Simulation summary

Ho6Ni2Ga in Immm, No. 71 was studied in r²SCAN, where its plasma frequency equals 1.81 eV, its rms Fermi velocity equals 1.88 ×10⁵ m/s, its resistivity times mean free path equals 31.3 ×10⁻¹⁶ Ω m², its lowest plasma frequency equals 1.60 eV, its highest plasma frequency equals 2.05 eV and its resistivity times mean free path along best axis equals 24.9 ×10⁻¹⁶ Ω m².
Within r2SCAN+rVV10 with HSE06 band edges, NaHoS2 (0001) (R-3m)/RbErO2 (0001) (R-3m) (remark: 4f levels left out) is found to have a valence offset (film less substrate) of 0.58 eV and a conduction offset (film less substrate) of -1.40 eV.